Compound  Space group  Method  Remark  M_tot [μB per formula unit]
Cu₄O₃(O₂)  C2  r2SCAN+U+rVV10  -  0.00
GdTaP₂Cl₂  R-3m  r2SCAN  another spin order may be lower  6.99